| Formula | Symmetry | Theory | Remark | Bulk over shear modulus | Longitudinal sound speed [km/s] | Transverse sound speed [km/s] | Mean sound speed [km/s] | Debye temperature [K] | Minimum lattice thermal conductivity [W/(m K)] |
|---|---|---|---|---|---|---|---|---|---|
| monoclinic Pt5Cu | #12 | r2SCAN meta-GGA | metallic, and in good metals electrons carry most of the heat | 3.46 | 4.24 | 1.94 | 2.18 | 265 | 0.75 |